Computed values

Formula  Symmetry  Theory  Remark  Result
CdInSbTe2Zn  Cc  r2SCAN+rVV10  -  conventional cell volume 779.3 Å³; number of formula units Z 4
GaPo  P-6m2  r2SCAN+rVV10  -  cell volume V 260.8 Å³; number of atoms in the cell 8; volume per atom 32.60 Å³
RbSc2Ti3N6  P63/mmc  r²SCAN  -  conventional cell volume 275.5 Å³; number of atoms in the cell 24; volume per atom 11.48 Å³
Ca4N4SSe  C2  PBEsol+D3(BJ)  -  cell volume V (20 atoms) 330.2 Å³
PbBe2P2  P-3m1  r²SCAN  -  unit cell volume 85.68 Å³; number of formula units Z 1
NiPd5Fe2  I4/mmm  PET-OMat-S (machine-learned potential)  -  unit cell volume 225.7 Å³; number of formula units Z 2; volume per atom 14.11 Å³
CsPo  P63/mmc  PET-MAD-S 1.6 (machine-learned potential)  -  unit cell volume (Z = 2) 224.0 Å³
AgBr2Cs  Cmcm  r2SCAN+rVV10  -  unit cell volume 528.6 Å³; number of atoms in the cell 16
cubic Laves phase LuAl2  Fd-3m  optB88-vdW  -  cell volume 461.0 Å³; number of atoms in the cell 24; volume per atom 19.21 Å³
IO3Rb  R3m  r²SCAN  -  volume of the unit cell (hexagonal axes, 15 atoms) 281.0 Å³
Al5BLa6O24Sc4  I-4c2  HSE  -  volume of the conventional unit cell 2006 Å³; number of formula units Z 4
Sc5HfAu4  P4/mmm  r²SCAN  -  cell volume V 201.5 Å³; number of formula units Z 1; volume per atom 20.15 Å³
BaCr2O4  Imma  GGA-PBEsol  not the ground state  unit-cell volume 365.0 Å³; number of formula units Z 4
AsInIr  F-43m  r²SCAN  -  unit-cell volume (12 atoms) 236.9 Å³
Sr2MgTeO6  C2/m  HSE06+D3  -  volume of the conventional unit cell 240.6 Å³; number of formula units Z 2
Al2BOs2Y2  I4/mmm  r²SCAN  -  volume of the conventional unit cell 259.7 Å³; number of formula units Z 2